Crystal  Symmetry  Case  Theory  Remark  Phononic thermal conductivity κph parallel to the crystallographic b axis at room temperature from the BTE with a machine learning potential (MLP) [W m-1 K-1]  κL,c(300 K) from MLIP + phonon BTE [W m-1 K-1]
NiGd6Te2  P-62m, No. 189  temperature: 300  Boltzmann equation in PET-OMat, on a structure that the potential relaxed and DFT didn't  without scattering by electrons or spins; metallic, and in good metals electrons carry most of the heat; the lattice part leaves out scattering by electrons, so may be too high  1.57  2.30